Simulation summary

HSE06 hybrid DFT run on hafnium(IV) oxide (HfO2), Br_{i} diffusion, polar orthorhombic, singly negative (remark: In r2SCAN a form with the displaced host atom further from the guest, or the host further rearranged, lies up to 0.3 eV below the lowest compact form; this method missed its lab check) finished: migration energy barrier in the [0 0 1] direction = 1.06 eV
r2SCAN meta-GGA run on BN (F-43m), Ga migration by the vacancy mechanism, zinc-blende, on B's site, paired with a vacancy of B, charge -3 finished: migration energy (E_m) for three-dimensional transport = 3.30 eV, highest saddle-point energy for solute jumps = 0.76 eV
HSE06 on a learned potential's paths run on CaBiO2Cl (#11), Cl_{i} diffusion, ion charge: -1, path: the easiest finished: migration energy barrier = 0.02 eV
CCSD(T) embedded in RPA+ run on SiC, Be migration by the interstitial mechanism, 3C, charge +2 (remark: this method missed its lab check) finished: migration energy barrier for 3D percolation = 2.64 eV
HSE06 hybrid DFT run on C (Fd-3m), Zr migration by the interstitial mechanism, diamond-cubic, charge 0 (remark: r2SCAN's barrier changed by +0.37 eV from the smaller supercell to the larger, so it may not be converged in the cell's size) finished: migration energy (E_m) for three-dimensional transport = 3.33 eV
RPA+ on r²SCAN's orbitals run on zinc monosulfide (ZnS), Pt_{i} diffusion, zinc-blende, net charge 0 (remark: this method missed its lab check) finished: migration energy barrier for 3D percolation = 1.03 eV
HSE06 hybrid DFT run on diindium trioxide (In2O3), Pt_{i} diffusion, bixbyite, doubly positive (remark: r2SCAN's barrier changed by +0.32 eV from the smaller supercell to the larger, so it may not be converged in the cell's size; r2SCAN's value in the smaller cell, where this and the later corrections are taken, differs from the larger cell's by 0.32 eV; In earlier runs, with structures that HSE06 relaxed itself, its barrier was 1.31 eV, so r2SCAN's may not suit this or the later methods; this method missed its lab check) finished: migration energy barrier for 3D percolation = 1.21 eV
RPA+ on HSE06's orbitals run on aluminum(III) oxide (Al2O3), vacancy-mediated magnesium diffusion on the aluminum sublattice, θ-phase, net charge -4 (remark: this method missed its lab check) finished: migration energy barrier in the [0 1 0] direction = 2.71 eV
r2SCAN meta-GGA run on InGaAs2 (#115), Hf_{i} diffusion, ordered zinc-blende, doubly positive finished: migration energy for two-dimensional diffusion in the (0 0 1) plane = 1.11 eV, upper-bound migration barrier for 3D percolation = 1.41 eV
HSE06 hybrid DFT run on boron monoarsenide (BAs) (#216), K_{i} diffusion, zinc-blende, singly positive finished: migration energy (E_m) for three-dimensional transport = 1.36 eV
r2SCAN meta-GGA run on titanium (Ti) (#194), vacancy-mediated niobium diffusion on the titanium sublattice, hcp finished: migration energy for two-dimensional diffusion in the (0 0 1) plane = 0.53 eV, highest saddle-point energy for solute jumps = 0.29 eV, upper-bound migration barrier for 3D percolation = 0.55 eV, E_a for diffusion = 2.76 eV, E_form(vacancy) = 2.34 eV, solute-vacancy binding energy (positive = attractive) = 0.12 eV; vs experimental value: Ti (β, Im-3m): activation energy of diffusion 39.3 kcal/mol (for Nb)
CCSD(T) embedded in RPA+ run on elemental silicon (Si), S_{i} diffusion, net charge 0 finished: migration energy barrier for 3D percolation = 1.53 eV
HSE06 hybrid DFT run on zinc monoxide (ZnO), Ga_{i} diffusion, triply positive (remark: In r2SCAN a form with the displaced host atom further from the guest, or the host further rearranged, lies up to 0.3 eV below the lowest compact form) finished: migration energy for two-dimensional diffusion in the (0 0 1) plane = 1.40 eV
RPA+ on HSE06's orbitals run on ZrO2, K migration by the interstitial mechanism, monoclinic, charge +1 (remark: this method missed its lab check) finished: migration energy barrier in the [0 1 0] direction = 2.17 eV
r2SCAN meta-GGA run on HfSiO4 (I41/amd), He migration by the interstitial mechanism, zircon-type, charge 0 finished: energy barrier for migration along [0 0 1] = 0.06 eV, upper-bound migration barrier for 3D percolation = 0.44 eV
RPA+ on r²SCAN's orbitals run on SiGe, Mg migration by the interstitial mechanism, ordered zinc-blende, charge +2 finished: migration energy barrier for 3D percolation = 0.92 eV